Computed values

We ran r2SCAN+rVV10 on glassy Sn0.47Ga0.22In0.22W0.09O1.87 (remark: a learned potential made the glass) and found that its vibrational entropy (300 K) is 2.42 k_B per atom and its E_ZPE is 68.7 meV atom⁻¹. When monazite-type CaSO4 is calculated with r2SCAN+rVV10, harmonic, the ratio of upper to lower edge energy of the lowest-energy phonon gap with the r2SCAN meta-GGA (taken as 1 if gapless) is 1.11, the r2SCAN ZPE is 90.3 meV atom⁻¹ and the vibrational entropy at 298 K (dispersion-corrected r2SCAN) is 114.0 J/(mol K). As measured, CaSO4 (α) has a standard entropy of 108.4 J/(mol K) (298 K). We ran r2SCAN on tetragonal Pd12In3Bi (space group P4/mmm) and found that its hull distance is 19 meV atom⁻¹, its cohesion energy is 4.09 eV per atom, its D(EF) is 0.62 per eV per atom, its bare Sommerfeld coefficient is 23.2 mJ/(mol K²), its density ρ is 11.67 g/cm3 and its energy of formation including the spin-orbit interaction is -0.411 eV per atom. We ran r2SCAN on B2 TiCu and found that its hull distance is 54 meV atom⁻¹, its cohesion energy is 4.38 eV per atom, its D(EF) is 0.42 per eV per atom, its bare Sommerfeld coefficient is 1.98 mJ/(mol K²) and its density ρ is 6.44 g/cm3. Experiment gives Cu0.5Ti0.5 (alloy, amorphous) a Sommerfeld coefficient of 4.24 mJ/(mol K²) (melt-spun ribbon, pulse calorimetry). Experiment gives Ti50Cu50 (amorphous) a density of 6.25 g/cm³.